According to r²SCAN, Ba2Ag4AuGa3 (space group P-4m2) has a colour parameter L* of 84, a CIE a* of -1, a b* coordinate in CIELAB colour space of 2 and a C* (CIELAB color) of 2.
According to r²SCAN, Zn3Ag9Ba (space group C2/m) has a colour parameter L* of 91, a CIE a* of 0.00, a b* coordinate in CIELAB colour space of 4 and a C* (CIELAB color) of 4.
According to r²SCAN, MgCa2Ba (space group I4/mmm) has a colour parameter L* of 76, a CIE a* of 14, a b* coordinate in CIELAB colour space of -1 and a C* (CIELAB color) of 14.
According to r²SCAN, RhMg2LaBa (space group P4/mmm) has a colour parameter L* of 75, a CIE a* of 1, a b* coordinate in CIELAB colour space of 2 and a C* (CIELAB color) of 3.
At the r²SCAN level, MgNbNi2Sn2 (space group R3m) shows a colour parameter L* of 76, a CIE a* of -4, a b* coordinate in CIELAB colour space of 2 and a C* (CIELAB color) of 5.
At the r²SCAN level, AlIr3Y2Si4 (space group P-4m2) shows a colour parameter L* of 74, a CIE a* of 8, a b* coordinate in CIELAB colour space of 7 and a C* (CIELAB color) of 10.
At the r²SCAN level, PdYAs (space group P63mc) shows a colour parameter L* of 79, a CIE a* of -1, a b* coordinate in CIELAB colour space of 3 and a C* (CIELAB color) of 3.
According to r²SCAN, Ba2SrGa2 (space group Immm) has a colour parameter L* of 73, a CIE a* of 2, a b* coordinate in CIELAB colour space of 2 and a C* (CIELAB color) of 3.
At the r²SCAN+rVV10 level, Sn6Se5S (space group C2/m) shows a colour parameter L* of 83, a CIE a* of 0.00, a b* coordinate in CIELAB colour space of -4 and a C* (CIELAB color) of 4.
At the r²SCAN level, Ga2AgCa3 (space group P4/mmm) shows a colour parameter L* of 84, a CIE a* of 1, a b* coordinate in CIELAB colour space of 14 and a C* (CIELAB color) of 14.
According to r²SCAN, Mo3V2Ti2 (space group R-3m) has a colour parameter L* of 80, a CIE a* of 1, a b* coordinate in CIELAB colour space of 1 and a C* (CIELAB color) of 1.
According to r²SCAN, Pd2TaMg (space group P4/mmm) has a colour parameter L* of 82, a CIE a* of -5, a b* coordinate in CIELAB colour space of 15 and a C* (CIELAB color) of 16.
At the r²SCAN level, Cu5Ni6Ta (space group P2/m) shows a colour parameter L* of 84, a CIE a* of 0.00, a b* coordinate in CIELAB colour space of 5 and a C* (CIELAB color) of 5.
At the r²SCAN level, AlGaIrRu (space group Pmmm) shows a colour parameter L* of 67, a CIE a* of -3, a b* coordinate in CIELAB colour space of -4 and a C* (CIELAB color) of 6.
According to r²SCAN, Hf5ScP6 (space group C2/m) has a colour parameter L* of 66, a CIE a* of 0.00, a b* coordinate in CIELAB colour space of 0.00 and a C* (CIELAB color) of 1.
At the r²SCAN level, HfZr2IrAg2Al3 (space group Amm2) shows a colour parameter L* of 74, a CIE a* of 0.00, a b* coordinate in CIELAB colour space of -1 and a C* (CIELAB color) of 1.